Re2SeS3 in P-1 was studied in r²SCAN+rVV10 shifted to the HSE06 gap, where its calculated absorption edge offset above E_g equals 0.07 eV, its photon energy hν at the 10 per micron onset of direct absorption equals 2.29 eV, its 589 nm absorption coefficient due to k-conserving transitions equals 5.9 per μm and its η_max of an ideal 0.5 μm thick solar cell (direct transitions only) equals 27.0 %. Within r²SCAN+rVV10 shifted to the HSE06 gap, AgAu2PS4 in I222 is found to have a calculated absorption edge offset above E_g of 0.65 eV, a photon energy hν at the 10 per micron onset of direct absorption of 3.12 eV, a 589 nm absorption coefficient due to k-conserving transitions of 0.00 per μm and a η_max of an ideal 0.5 μm thick solar cell (direct transitions only) of 10.3 %. LiMnPaSe4 in Imma was studied in r²SCAN+rVV10 shifted to the HSE06 gap, where its calculated absorption edge offset above E_g equals 0.20 eV, its photon energy hν at the 10 per micron onset of direct absorption equals 2.23 eV, its 589 nm absorption coefficient due to k-conserving transitions equals 7.4 per μm and its η_max of an ideal 0.5 μm thick solar cell (direct transitions only) equals 21.7 %. monoclinic Sc2OSe2 in C2/m, No. 12 was studied in r²SCAN shifted to the HSE06 gap, where its calculated absorption edge offset above E_g equals 0.62 eV, its photon energy hν at the 10 per micron onset of direct absorption equals 3.12 eV, its 589 nm absorption coefficient due to k-conserving transitions equals 0.00 per μm and its η_max of an ideal 0.5 μm thick solar cell (direct transitions only) equals 7.8 %. Within r²SCAN+rVV10 shifted to the HSE06 gap, tetragonal LiTlI4 in I-4, No. 82 is found to have a calculated absorption edge offset above E_g of 0.10 eV, a photon energy hν at the 10 per micron onset of direct absorption of 2.42 eV, a 589 nm absorption coefficient due to k-conserving transitions of 0.00 per μm and a η_max of an ideal 0.5 μm thick solar cell (direct transitions only) of 18.3 %. Within r²SCAN+rVV10 shifted to the HSE06 gap, orthorhombic Ba2MnAlS5 in Cmc21, No. 36 is found to have a calculated absorption edge offset above E_g of 0.03 eV, a photon energy hν at the 10 per micron onset of direct absorption of 2.86 eV, a 589 nm absorption coefficient due to k-conserving transitions of 7.1 per μm and a η_max of an ideal 0.5 μm thick solar cell (direct transitions only) of 19.8 %.